DFT results

1. WPt2 in No. 63: LDA unit cell volume 177.6 Å³, number of formula units Z 4
2. K4Pb2Bi3Sb in No. 8: HSE06 conventional cell volume (Z = 2) 878.9 Å³
3. CaMg2Cu2 in No. 139: r2SCAN cell volume V (10 atoms) 204.4 Å³
4. V4CoAs in No. 124: PBE volume of the conventional unit cell 161.8 Å³, number of formula units Z 2
5. Co2CuPtNi3 in No. 2: r2SCAN volume of the unit cell (Z = 2) 161.5 Å³, volume per atom 11.54 Å³
6. CoAl5 in No. 10: EAM (force field) cell volume V 93.55 Å³, number of atoms in the cell 6
7. CoNi3V2Si6 in No. 42: AM05 unit cell volume (Z = 4) 622.6 Å³
8. Rh2O3 in No. 167: AM05 unit cell volume (hexagonal axes, Z = 6) 312.3 Å³
9. PdTeSe in No. 156: PBEsol volume of the unit cell (Z = 1) 64.21 Å³
10. LiCdInTe2Se in No. 1: HSE06 cell volume (Z = 1) 188.8 Å³
11. NaLa7Zr6N14 in No. 148: r2SCAN cell volume V (hexagonal axes) 1248 Å³, number of formula units Z 3, volume per atom 14.86 Å³
12. hexagonal close-packed Al: revTPSS unit-cell volume 32.40 Å³, number of atoms in the cell 2
13. CdZn2STe2 in No. 119: Stillinger-Weber (force field) volume of the unit cell (12 atoms) 323.4 Å³
14. ThV2Ge2C in P4/mmm: PBE unit cell volume (6 atoms) 94.74 Å³
15. Zr3Pt in No. 223: HSE06 unit cell volume 160.2 Å³, number of formula units Z 2, volume per atom 20.03 Å³
16. Cs3RbH4 in No. 221: PBEsol unit-cell volume 236.7 Å³, number of atoms in the cell 8, volume per atom 29.59 Å³